Calculated properties

We ran r2SCAN+U+rVV10 on Ca₃Cu₈O₁₁ (P2/m) and found that its unit cell volume (Z = 1) is 259.4 Å³.

We ran DFT (r2SCAN) on TiMo3C3 (Pm-3m) and found that its cell volume V is 78.33 Å³ and its number of atoms in the cell is 7.

When WAl (P4/nmm) is calculated with DFT-PBE, the unit cell volume (4 atoms) is 62.40 Å³ and the volume per atom is 15.60 Å³.

When V₄AlC₃ MAX phase is calculated with DFT (r2SCAN), the cell volume (Z = 2) is 166.2 Å³.

We ran DFT (LDA) on RuNi2Si4 (R-3m) and found that its cell volume V (hexagonal axes, Z = 3) is 273.6 Å³ and its volume per atom is 13.03 Å³.

When Mn6Au2Sn (P4/mmm) is calculated with DFT (r2SCAN), the cell volume (Z = 2) is 298.3 Å³.

We ran r2SCAN+U on Cs₃LiPu₂Br₉ (P3̄m1) and found that its unit cell volume is 562.4 Å³ and its number of formula units Z is 1.

We ran SevenNet-0+D3(BJ) (machine-learned potential) on ScNbO₄ (P4̄m2) and found that its cell volume is 62.80 Å³ and its number of atoms in the cell is 6.

We ran revPBE on Pb₂MnO₄ (P4̄2₁c) and found that its unit cell volume (Z = 8) is 920.1 Å³ and its volume per atom is 16.43 Å³.

We ran r2SCAN+rVV10 on Bi₂TeS₅ (P2₁/m) and found that its unit-cell volume is 451.4 Å³ and its number of atoms in the cell is 16.

We ran hybrid DFT (HSE06) on TaMoPt₂Al₄ (Pmmm) and found that its unit cell volume is 121.6 Å³ and its number of atoms in the cell is 8.

When Sc₃Rh₂Au (P3̄m1) is calculated with DFT-PBEsol, the conventional cell volume (Z = 1) is 102.9 Å³ and the volume per atom is 17.15 Å³.